First-principles data

PET-OMat-S (machine-learned potential) run on Li3NbO4 (I4/mmm) finished: bulk modulus B_0 = 116 GPa
HSE06 + spin-orbit coupling run on FeSi-type OsSi (P213) finished: intrinsic conductivity per unit relaxation time (σ/τ) at T = 600 K = 0.0093 ×10¹⁸ per Ω m s, intrinsic conductivity per unit relaxation time (σ/τ) at T = 900 K = 0.19 ×10¹⁸ per Ω m s
r²SCAN+rVV10 run on I4/mmm Na2HgO2(001) on P63/mmc WSe2(0001) finished: ideal work of separation = 0.310 J m-2, d_min (film–substrate) = 3.07 Å, interface dipole = -0.436 eV
HSE run on ReO3-type scandium trifluoride finished: calculated E_g = 8.80 eV
r²SCAN+U run on Mg3V5O4(BO3)4 (P1) finished: bulk modulus B_0 = 159 GPa
r²SCAN+rVV10 run on rhombohedral Gd2GeAt2 (R-3m) finished: conduction-band effective mass = 0.47 m₀
r²SCAN+rVV10 run on tetragonal Cs2US4 (I4/mmm) finished: bulk modulus B_0 = 33 GPa
r²SCAN shifted to the HSE06 gap run on CaB4Se7 (Pmn21) finished: absorption threshold for vertical transitions at α = 1 μm⁻¹ = 3.49 eV, calculated offset of the absorption onset above the band gap = 0.32 eV, absorption threshold for vertical transitions at α = 10 μm⁻¹ = 3.87 eV, α_direct at λ = 589 nm = 0.00 per μm, limiting efficiency of a 0.5-micrometre-thick solar cell based on the direct absorption spectrum = 1.6 %